formula, symmetry, system, method, calculated band gap Eg [eV]
monoclinic V3Sb(PO4)4, Pm, -, HSE06, 2.81
C8H12N4, P-1, at 1 GPa, rVV10, 2.83
(110)-oriented tetragonal NaAlSe2 surface, I-42d, 4.7-Å-thick slab, r2SCAN, 3.27
orthorhombic InAl3P3As, Pmm2, -0.75% equibiaxial strain in (001), LDA, 1.24